| compound | space group | system | method | remark | result |
|---|---|---|---|---|---|
| Cu$_2$O (cuprous oxide) | Pn$\bar{3}$m, cubic | Va$_{\mathrm{O}}$–H$_{\mathrm{i}}$ complex | r2SCAN meta-GGA | the host may rearrange around H_i(-1) | binding energy (positive if they attract) (v_O(0) + H_i(-1) → v_O–H_i(-1)) 0.46 eV |
| zinc-blende SiGe | - | Sb$_{\mathrm{Si}}$–Va$_{\mathrm{Ge}}$ complex, ordered alloy | HSE06 hybrid DFT | Sb_Si–v_Ge(-2) can rearrange into a lower defect; Sb_Si–v_Ge can rearrange into a lower defect; v_Ge(-3) can rearrange into a lower defect | binding energy (positive if they attract) (Fermi level at the conduction band's bottom) 1.92 eV |
| 2H-tungsten disulfide | - | N$_{\mathrm{S}}$–O$_{\mathrm{S}}$ complex | r2SCAN meta-GGA | - | binding energy (positive if they attract) (N_S(-1) + O_S(0) → N_S–O_S(-1)) 0.10 eV |
| bixbyite indium oxide | - | N$_{\mathrm{O}}$–Zn$_{\mathrm{In}}$ complex | HSE06 hybrid DFT | - | binding energy (positive if they attract) (Fermi level at mid-gap) 2.45 eV; binding energy (positive if they attract) (Fermi level at the conduction band's bottom) -0.39 eV; binding energy (positive if they attract) (between neutral defects) 1.48 eV |
| HfZrO$_4$ (HZO) | Pc, monoclinic | Ga$_{\mathrm{Hf}}$–Mg$_{\mathrm{Hf}}$ complex, ordered alloy | r2SCAN meta-GGA | the host may rearrange around Ga_Hf–Mg_Hf(+2); the host may rearrange around Ga_Hf(+1); the host may rearrange around Mg_Hf(+1); a lower state of Mg_Hf(+1) may be missing | binding energy (positive if they attract) (Ga_Hf(+1) + Mg_Hf(+1) → Ga_Hf–Mg_Hf(+2)) 0.80 eV |
| CuAu-I ordered InGaAs2 | P-4m2 | Zn on Ga's site next to a vacancy of As, an ordered alloy | HSE06 hybrid DFT | - | binding energy (positive if they attract) (Zn_Ga(-1) + v_As(+1) + 2 h⁺ → Zn_Ga–v_As(+2)) 0.75 eV; binding energy (positive if they attract) (Zn_Ga(-1) + v_As(+1) → Zn_Ga–v_As(0)) 0.67 eV |
| wurtzite gallium nitride | - | As$_{\mathrm{N}}$–Fe$_{\mathrm{Ga}}$ complex | r2SCAN meta-GGA | - | binding energy (positive if they attract) (As_N(+1) + Fe_Ga(0) → As_N–Fe_Ga(+1)) 1.15 eV; binding energy (positive if they attract) (As_N(0) + Fe_Ga(0) → As_N–Fe_Ga(0)) 0.27 eV; binding energy (positive if they attract) (As_N(0) + Fe_Ga(-1) → As_N–Fe_Ga(-1)) 0.44 eV |
| alpha-quartz silica | - | B$_{\mathrm{Si}}$–Hf$_{\mathrm{Si}}$ complex | HSE06 hybrid DFT | the host may rearrange around B_Si–Hf_Si(+1) | binding energy (positive if they attract) (Fermi level at the valence band's top) 0.52 eV |
| monoclinic hafnium oxide | P2$_1$/c, monoclinic | Al$_{\mathrm{Hf}}$–Ca$_{\mathrm{Hf}}$ complex | r2SCAN meta-GGA | the host may rearrange around Al_Hf–Ca_Hf(0); the host may rearrange around Ca_Hf(0) | binding energy (positive if they attract) (Al_Hf(0) + Ca_Hf(0) → Al_Hf–Ca_Hf(0)) 1.14 eV |
| monoclinic zirconia | P2$_1$/c, monoclinic | Nb$_{\mathrm{Zr}}$–Sc$_{\mathrm{Zr}}$ complex | HSE06 hybrid DFT | - | binding energy (positive if they attract) (Nb_Zr(+1) + Sc_Zr(0) → Nb_Zr–Sc_Zr(+1)) 0.10 eV; binding energy (positive if they attract) (Nb_Zr(+1) + Sc_Zr(-1) → Nb_Zr–Sc_Zr(0)) 0.27 eV; binding energy (positive if they attract) (Nb_Zr(0) + Sc_Zr(-1) → Nb_Zr–Sc_Zr(-1)) 0.04 eV; binding energy (positive if they attract) (Nb_Zr(-1) + Sc_Zr(-1) → Nb_Zr–Sc_Zr(-2)) -0.15 eV |
| cubic boron nitride | - | Mg$_{\mathrm{B}}$–Mg$_{\mathrm{B}}$ complex | r2SCAN meta-GGA | - | binding energy (positive if they attract) (Mg_B(0) + Mg_B(0) → Mg_B–Mg_B(0)) 0.36 eV; binding energy (positive if they attract) (Mg_B(-1) + Mg_B(0) → Mg_B–Mg_B(-1)) 0.31 eV; binding energy (positive if they attract) (Mg_B(-1) + Mg_B(-1) → Mg_B–Mg_B(-2)) -0.81 eV |
| InGaZnO$_4$ (IGZO) | P2/m, monoclinic | N$_{\mathrm{O}}$–Sn$_{\mathrm{In}}$ complex, ordered alloy | r2SCAN meta-GGA | - | binding energy (positive if they attract) (N_O(0) + Sn_In(+1) → N_O–Sn_In(+1)) -0.54 eV; binding energy (positive if they attract) (N_O(-1) + Sn_In(+1) → N_O–Sn_In(0)) 0.52 eV |